Computed values

r²SCAN+U run on Sr2La2CoW2O12 [R-3m] finished: mean spins with what they induce (Co) = 3 μB
r²SCAN+U run on RbCr(SO4)2 [P-3] finished: mean spins with what they induce (Cr) = 3 μB
r2SCAN run on YCoSi [I4/mmm] finished: mean spins with what they induce (Co) = 0.62 μB
r²SCAN+U run on RbCrUO6 [P21/c] finished: mean spins with what they induce (Cr) = 1 μB
r²SCAN+U run on MgMnF5 [P21/c] finished: mean spins with what they induce (Mn) = 4 μB
r²SCAN+U run on GeVO4 [I-4] finished: mean spins with what they induce (V) = 1 μB
r2SCAN run on RaFeN3 [Cmcm] finished: mean spins with what they induce (Fe) = 2.33 μB
r²SCAN+U run on Li4CoPoO6 [C2] finished: mean spins with what they induce (Co) = 3 μB
r²SCAN+U run on Zn2WMoO6 [P21/c] finished: mean spins with what they induce (W) = 1 μB, mean spins with what they induce (Mo) = 3 μB
r²SCAN+U run on Cs2TlVF6 [R-3m] finished: mean spins with what they induce (V) = 2 μB